Calculated properties

At the HSE06 + SOC level, n-type conduction in WN2 (tungsten nitride) [#227] shows a highest power factor over relaxation time (300 K) of 4.0 ×10¹⁰ W/(m K² s), a highest power factor over relaxation time (600 K) of 11 ×10¹⁰ W/(m K² s) and a highest power factor over relaxation time (900 K) of 19 ×10¹⁰ W/(m K² s).
According to r2SCAN+U shifted to the HSE06 gap, Li5MnBr8 (lithium manganese bromide) [#65] has a refractive index at long wavelengths of 2.02, an electronic permittivity of 4.08, a refractive index at 589 nm of 1.68, a birefringence at long wavelengths of 0.247, a birefringence at 589 nm of 0.463 and an onset of direct absorption at 1 per μm of 1.65 eV.
According to r2SCAN+U, Ni2AgAsO6 [#146] has a shear modulus of 74.7 GPa, a Young's modulus of 197 GPa, a Poisson ratio of 0.32, a density of 6.36 g/cm³, a hydrostatic bulk modulus of 179 GPa and a universal anisotropy index of 0.10.
At the r²SCAN level, Ti2OTe2 [I4/mmm] shows a volume of 23.5 Å³ per atom.
At the r²SCAN level, a dilute Mo solute in TbRhZn [Pnma] (remark: it replaces Zn) shows a heat of solution at saturation of 1.34 eV and a change of volume of 4.2 Å³ per solute atom.
According to HSE06, Nd2EuS4 (neodymium europium sulfide) [#122] (remark: 4f levels left out) has a computed band gap with spin-orbit coupling of 1.39 eV.
At the r²SCAN level, Mg2ZnO3 (magnesium zinc oxide) [#9] shows a largest shear thickness coupling k2 of 11.9 %, a largest clamped film e31f of 0.78 C/m² and a largest harvesting figure of 10.7 GPa.
At the r²SCAN level, the (10-10) surface of MnTa4S8 [P63/mmc] (ending in Ta over 2 S) shows an outer atoms move out from slab middle (Ta) of -0.31 Å.
At the r²SCAN level, Ti6PdAs2 (titanium palladium arsenide) [#189] shows a plasma frequency of 3.11 eV, a rms Fermi velocity of 2.68 ×10⁵ m/s, a resistivity times mean free path of 14.3 ×10⁻¹⁶ Ω m², a lowest plasma frequency of 2.10 eV, a highest plasma frequency of 4.49 eV and a resistivity times mean free path along best axis of 7.00 ×10⁻¹⁶ Ω m².
According to r2SCAN+rVV10, GaSiSe [#166] has a mean phonon frequency (Ga) of 170 cm-1, a mean phonon frequency (Si) of 341 cm-1 and a mean phonon frequency (Se) of 152 cm-1.
According to r2SCAN+rVV10, Cs4Ag2BiSb (cesium silver bismuth antimonide) [#38] has a field gradient Vzz (Ag) of -19.7 ×10²¹ V/m², a field gradient's asymmetry (Ag) of 0.03, a field gradient Vzz (Bi) of -25.3 ×10²¹ V/m², a field gradient's asymmetry (Bi) of 0.57, a quadrupole coupling size (Bi) of 258 MHz and a highest NQR line (Bi) of 41.9 MHz.
At the r²SCAN level, Y2Rh3PtGa4 [P-4m2] shows a volume of 17.8 Å³ per atom.
At the r²SCAN level, TmP5 [P21/m] shows an electron effective mass of 0.48 electron masses.
According to r²SCAN, Rb3Na2OsO6 (rubidium sodium osmium oxide) [#12] has a magnetic moment of 0.08 μB per atom.
At the r²SCAN level, Ti6Fe6H [P4/mmm] shows a bulk modulus of 114 GPa.
At the r2SCAN+rVV10 level, B4H10 [#14] shows an energy above hull of 7 meV/atom, a cohesive energy of 3.52 eV/atom and a density of 0.78 g/cm³. Experiment gives B4H10 (phase not stated) a density of 0.7 g/cm³ (solid).
At the r²SCAN level, KLiCu2Br4 [I222] (-0.5% uniaxial strain along [010]) shows a lowest optical phonon at the zone centre (negative if imaginary) of 36.44 cm⁻¹.
At the r²SCAN level, Ag3PtF7 (silver platinum fluoride) [#8] shows a bulk modulus of 48 GPa.
At the PBEsol level, Au7AgCuSn3 [Imm2] (+2.4% uniaxial strain along [010], other dimensions held) shows a density of states within about 0.4 eV of the Fermi level of 0.311 states/eV per atom, an energy relative to the unstrained cell of 4.472 meV/atom and a uniaxial stress, positive in tension of 3.109 GPa.
At the r2SCAN+rVV10 shifted to the HSE06 gap level, ZnSiSb2 [#122] shows a computed onset above band gap of 0.33 eV, an onset of direct absorption at 10 per μm of 2.04 eV, a direct absorption at 589 nm of 18 per μm and an efficiency of an ideal solar cell 0.5 μm thick by direct absorption of 22.9 %.
At the r2SCAN with HSE06 band edges level, the point defect Se_i in CdZn4Se5 (cadmium zinc selenide) [#160] shows an emission width at 300 K (electron capture at charge +1) of 0.28 eV.
At the r²SCAN level, the Y3Ge5–BeTe(110) interface shows an interface energy of -0.358 J/m².
At the r²SCAN level, InGaS2 (indium gallium sulfide) [#15] shows a formation energy of -0.67 eV per atom.
At the r2SCAN+U level, pseudobrookite Ti2CoO5 shows a magnetic moment of 0.00 μB per atom.
According to r²SCAN, chalcopyrite InCuSe2 [#122] has an elastic constant (C11) of 79.5 GPa, an elastic constant (C12) of 51.9 GPa, an elastic constant (C13) of 52.2 GPa, an elastic constant (C33) of 80.5 GPa, an elastic constant (C44) of 33.4 GPa and an elastic constant (C66) of 33.0 GPa.
At the r²SCAN level, NaInW2O8 (sodium indium tungsten oxide) [#13] shows a hole mass (normal to the ab plane) of 2.0 m_e, a hole mass (along b) of 8.1 m_e and a hole mass (along a) of 23 m_e.
At the evGW0 from r2SCAN level, SnS (tin sulfide) [#198] shows a least direct gap by evGW0 of 2.43 eV. When SnS (orthorhombic, Pnma) is measured, the smallest direct gap is 1.3 eV (approximate).
According to PBEsol, Ca2PbSb2 [Immm] has a lowest optical phonon at the zone centre (negative if imaginary) of 53.13 cm⁻¹.
According to HSE06, Sr3O2(AsO4) [Cmc21] has a computed band gap of 2.34 eV.
According to HSE06, Ga interstitial migration in LaAlO3 (lanthanum aluminum oxide) [#167] (rhombohedral, +1 charge state) has a migration barrier (in all three dimensions) of 0.81 eV.
At the r²SCAN level, Cs2LaBiS4 (cesium lanthanum bismuth sulfide) [#10] shows an electron effective mass of 0.41 electron masses.
According to HSE06, Zr2PdSe6 (zirconium palladium selenide) [#12] has a computed band gap of 0.00 eV.